First-principles data

crystal; space group; case; theory; remark; substitution energy [eV]
Cs4CdZnPb2; C2/m; Al substituting for Zn, 1 in 4; PET-MAD-S 1.6 (machine-learned potential); -; 0.30
Ba₃MoO₆; C2/m, no. 12; Sr_Ba (6-fold site), 1 in every 12 substituted; HSE; doubtful: it includes the strain energy of another functional's geometry; -0.67
C38-type MnAlGe; -; Li_Al, 1 in every 8 substituted; PET-OMat-S (machine-learned potential); -; 0.03
Mg₃Au₂Zn₄; C2/m, no. 12; Li_Zn (next to 2 Au, 6 Mg and 2 Zn), 1 in every 16 substituted; GGA-PBEsol; -; -0.22
Pb2Sn2S3Se; Pm; Ge substituting for Sn (next to 4 S and 2 Se), 1 in 8; HSE; doubtful: it includes the strain energy of another functional's geometry; 0.48
Ga₄Al₃P₇; R3, no. 146; Ge_P (site 3 of 3), 1 in every 21 substituted; GGA-PBEsol; -; 1.71
Ba₂TiOF₆; Cc, no. 9; Cl_F (site 2 of 6), 1 in every 24 substituted; MS1; doubtful: it includes the strain energy of another functional's geometry; 2.64
CaAg₂S₂; P3̄m1, no. 164; Hg_Ag, 1 in every 18 substituted; MACE-MPA-0 (machine-learned potential); -; 0.70
Cd₂ZnSeTe₂; P3m1, no. 156; Sb_Te (site 3 of 4), 1 in every 16 substituted; PET-OMat-S (machine-learned potential); -; 1.35
L12 Pt3In; Pm-3m; Bi substituting for In, 1 in 8; MACE-MPA-0 (machine-learned potential); -; 1.17
Ti₃Ir₂Ge₃; P6̄2m, no. 189; Si_Ge, 1 in every 9 substituted; GGA-PBEsol; -; -0.21
Mg₂ZnS₂Se; Cmc2₁, no. 36; Cu_Zn, 1 in every 8 substituted; r²SCAN; -; 2.07